DFT results

Q: What does TPSS give for HfTaNbN3 (space group No. 156)?
A: The cell volume is 66.79 Å³, the number of atoms in the cell is 6 and the volume per atom is 11.13 Å³.

Task: estimate the r2SCAN+rVV10 result for AuAlGeTe3 (space group No. 160).
Answer: volume of the conventional unit cell (hexagonal axes) 518.4 Å³ and number of formula units Z 3

Q: What does r2SCAN give for Nb2SiO4 (space group No. 227)?
A: The unit cell volume (56 atoms) is 603.7 Å³.

Q: What does PBE+U give for Ge2STe (space group No. 123)?
A: The cell volume is 96.03 Å³ and the number of formula units Z is 1.

Q: What does HSE06 give for chalcopyrite zinc silicon phosphide (space group No. 122)?
A: The conventional cell volume (Z = 4) is 304.7 Å³ and the volume per atom is 19.04 Å³.

Task: estimate the r2SCAN result for PtIn3 (space group No. 62).
Answer: unit-cell volume 345.3 Å³ and number of formula units Z 4

Q: What does PET-OMat-S (machine-learned potential) give for VB3 (space group R-3m)?
A: The cell volume V (hexagonal axes) is 188.5 Å³, the number of atoms in the cell is 24 and the volume per atom is 7.855 Å³.

Q: What does PET-OMat-S (machine-learned potential) give for Ta2WCo12 (space group No. 87)?
A: The volume of the unit cell is 355.3 Å³ and the number of formula units Z is 2.

Q: What does PBE give for Fe2ZnN (space group No. 194)?
A: The unit cell volume (Z = 2) is 84.56 Å³.

Task: estimate the r2SCAN result for BaPd4Ge4 (space group I4/m).
Answer: unit-cell volume (Z = 2) 360.3 Å³

Q: What does r2SCAN give for ErCu4Al8 (space group No. 139)?
A: The unit cell volume (26 atoms) is 386.6 Å³.

Q: What does PBEsol give for Ba2Zr2Se3Te3 (space group No. 38)?
A: The unit cell volume is 599.5 Å³ and the number of formula units Z is 2.

Task: estimate the r2SCAN result for CsMg(BF4)3 (space group R-3).
Answer: volume of the unit cell (hexagonal axes) 1648 Å³, number of atoms in the cell 102 and volume per atom 16.16 Å³

Task: estimate the r2SCAN result for CsClF6 (space group R-3).
Answer: unit cell volume (hexagonal axes, Z = 3) 413.7 Å³ and volume per atom 17.24 Å³

Task: estimate the PBE result for Al4AsN3 (space group No. 215).
Answer: unit cell volume 106.5 Å³, number of atoms in the cell 8 and volume per atom 13.32 Å³

Q: What does PBEsol give for Ga5Al2As3Sb4 (space group R3m)?
A: The conventional cell volume (hexagonal axes, Z = 3) is 1099 Å³ and the volume per atom is 26.18 Å³.